Computed values

TaFeZn (space group R-3m) by r2SCAN → electronic DOS at the Fermi energy 0.48 per eV per atom
Ca2Au3Ga (space group Fmmm) by r2SCAN → electronic DOS at the Fermi energy 0.46 per eV per atom
Sc6Cu5Ga (space group #65) by r2SCAN → electronic DOS at the Fermi energy 0.61 per eV per atom
Rh5AgZn6 (space group Immm) by r2SCAN → electronic DOS at the Fermi energy 0.38 per eV per atom
La4Co2Ni (space group #122) by r2SCAN → electronic DOS at the Fermi energy 0.33 per eV per atom
Ti2TaZnC (space group #123) by r2SCAN → electronic DOS at the Fermi energy 0.67 per eV per atom
ScHfZr2N (space group #123) by r2SCAN → electronic DOS at the Fermi energy 0.86 per eV per atom
Sr3Ni4Ir2 (space group #12) by r2SCAN → electronic DOS at the Fermi energy 0.58 per eV per atom
Sr2CaSnO (space group #123) by r2SCAN+rVV10 → electronic DOS at the Fermi energy 0.007 per eV per atom
MnPt9Sb2 (space group #123) by r2SCAN → electronic DOS at the Fermi energy 0.36 per eV per atom
Mg3IrGa3 (space group #12) by r2SCAN → electronic DOS at the Fermi energy 0.34 per eV per atom
Zr5Zn4In (space group #123) by r2SCAN → electronic DOS at the Fermi energy 0.41 per eV per atom
Mg10Zn3In3 (space group #189) by r2SCAN → electronic DOS at the Fermi energy 0.33 per eV per atom
V2Co9Pd (space group #123) by r2SCAN → electronic DOS at the Fermi energy 0.88 per eV per atom
Ba8GaN2 (space group C2/m) by r2SCAN+rVV10 → electronic DOS at the Fermi energy 0.37 per eV per atom
Sc10In3Sb3 (space group #189) by r2SCAN → electronic DOS at the Fermi energy 0.51 per eV per atom
LaIr2Ga5 (space group #71) by r2SCAN → electronic DOS at the Fermi energy 0.39 per eV per atom
YZrFe6B4 (space group Pmmm) by r2SCAN → electronic DOS at the Fermi energy 0.49 per eV per atom
Mn3Te2Se2 (space group C2/m) by r2SCAN → electronic DOS at the Fermi energy 0.43 per eV per atom
MnAuSb2 (space group #6) by r2SCAN → electronic DOS at the Fermi energy 0.43 per eV per atom
Ba2Ga3Al6 (space group P-62m) by r2SCAN → electronic DOS at the Fermi energy 0.30 per eV per atom
ordered Hf0.5Zr0.5TaSn (space group #107) by r2SCAN → electronic DOS at the Fermi energy 0.44 per eV per atom
Nb3Si (space group I-4) by r2SCAN → electronic DOS at the Fermi energy 0.69 per eV per atom
Y3Cu3Si (space group #12) by r2SCAN → electronic DOS at the Fermi energy 0.65 per eV per atom
Pd2CuAl3 (space group #123) by r2SCAN → electronic DOS at the Fermi energy 0.26 per eV per atom
AgNiTe4 (space group #10) by r2SCAN+rVV10 → electronic DOS at the Fermi energy 0.49 per eV per atom
Ca5ScIn6 (space group #71) by r2SCAN → electronic DOS at the Fermi energy 0.45 per eV per atom
Mg4AlSn (space group P4/mmm) by r2SCAN → electronic DOS at the Fermi energy 0.33 per eV per atom
SrAu9Zn3 (space group #12) by r2SCAN → electronic DOS at the Fermi energy 0.29 per eV per atom
Ba2AuZn3Al4 (space group #115) by r2SCAN → electronic DOS at the Fermi energy 0.48 per eV per atom
V9Ga2Sn (space group #47) by r2SCAN → electronic DOS at the Fermi energy 0.87 per eV per atom
Ni2Rh (space group #15) by r2SCAN → electronic DOS at the Fermi energy 0.86 per eV per atom